Simulation summary

According to r2SCAN+U+rVV10, BaCo(PO4)F in P212121 has a bulk modulus B of 83 GPa.